First-principles data

formula	symmetry	system	functional	remark	result	observed
Zr2N2Se	P63/mmc	holes	r²SCAN + spin-orbit coupling	The undoped crystal's own electrons and holes change the coefficient by 10 μV/K or more up to 10¹⁸ per cm³ at 600 K and up to 10¹⁹ at 900 K, and the second set's often at heavier doping and lower temperature too. Those values hang on the gap, and on giving electrons and holes the same relaxation time. r2SCAN usually makes a gap too narrow	S (300 K, doping 1e+18 cm⁻³) 411 μV/K; S (300 K, doping 1e+19 cm⁻³) 224 μV/K; S (300 K, doping 1e+20 cm⁻³) 98 μV/K; S (300 K, doping 1e+21 cm⁻³) 38 μV/K	-
CaO₂ (001) with an AuSn (101̄1) overlayer	-	-	r²SCAN+rVV10	-	minimum interfacial distance 1.95 Å; interfacial dipole shift 0.500 eV	-
ThCr2Si2-type BaPd₂As₂	I4/mmm, No. 139	under 4.5 GPa	PBEsol	-	N(E) within ~0.2 eV of EF 0.412 states/eV per atom	-
Pt₅Cu₂Sn	Pbam, No. 55	-	r2SCAN	-	NN Pt–Cu separation 2.67 Å; NN Pt–Sn separation 2.69 Å	-
Hg₂NiF₈	C2/m, No. 12	-	r²SCAN+U+rVV10	-	electron density-of-states effective mass 6.1 m0; effective density of states for electrons at T = 300 K 3.7e+20 cm⁻³; CB1–CB2 separation 0.16 eV; effective mass of a hole (m*h) 2.3 m0; DOS effective mass m*_DOS (holes) 10 m0; hole effective density of states (Nv) at 300 K 8.5e+20 cm⁻³	-
film of Cr (110) on orthorhombic perovskite-structured NaTaO₃ (120)	-	-	r²SCAN+rVV10	this method failed a lab check: a work of adhesion's change between two substrates	work of interfacial separation per unit area 1.71 J m⁻²; work of adhesion Wad (at most 2γ_metal) 1.71 J m⁻²; equilibrium contact angle 117 deg	-
InSbTe3	R3m	-	r²SCAN+rVV10	-	ρ_calc 5.86 g/cm^3; energy above the lowest-energy combination of other phases 39 meV atom⁻¹; E_coh 2.83 eV per atom	-
ScRhGe	P4/nmm, No. 129	-	r2SCAN	-	optical dielectric constant (real part, 633 nm) 11; imaginary dielectric function ε2(633 nm) 17	-
rock-salt cadmium monosulfide	Fm3̄m, No. 225	ε_biax = +1% in the (001) plane	PBEsol on HSE06 bands + spin-orbit coupling	doubtful	electron mobility averaged over all directions at 300 K 182.5 cm2/V·s; mean μe in the strained plane at 300 K 200.3 cm2/V·s; out-of-plane component of the electron mobility μn under in-plane strain (300 K) 146.9 cm2/V·s; hole mobility at 300 K averaged over x, y and z 26.88 cm2/V·s; hole mobility at 300 K averaged over directions in the strained plane 19.76 cm2/V·s; hole mobility μh normal to the plane of strain at 300 K 41.11 cm2/V·s	unstrained CdS (hexagonal, P63mc): electron mobility = 350 cm²/(V s) (300 K); unstrained CdS (wurtzite, P63mc): hole mobility = 50 cm²/(V s) (300 K)
CaLa₂Se₄	Cmcm, No. 63	-	r²SCAN + spin-orbit coupling	-	magnitude of the valence-band spin splitting 0.00 meV; valence-band spin-splitting strength αv 0.00 eV Å; conduction band spin-splitting energy 0.00 meV; spin-splitting coefficient αCB 0.00 eV Å	-
BaCaAs2	P-6m2	electrons	HSE06 + spin-orbit coupling	-	maximum power factor per unit relaxation time (PF/τ) at 300 K 4.1 ×10¹⁰ W/(m K² s); maximum power factor per unit relaxation time (PF/τ) at 600 K 13 ×10¹⁰ W/(m K² s); maximum power factor per unit relaxation time (PF/τ) at 900 K 32 ×10¹⁰ W/(m K² s)	-
Li₂ZnGeO₄ (lithium zinc orthogermanate)	Pc, No. 7	-	r2SCAN	signs depend on the cell's orientation	electronic contribution to the Pockels coefficient r11 -0.50 pm/V; electronic contribution to the Pockels coefficient r31 0.22 pm/V; electronic contribution to the Pockels coefficient r53 0.21 pm/V; electronic contribution to the Pockels coefficient r21 0.01 pm/V; electronic contribution to the Pockels coefficient r62 0.01 pm/V; electronic contribution to the Pockels coefficient r13 -0.14 pm/V	-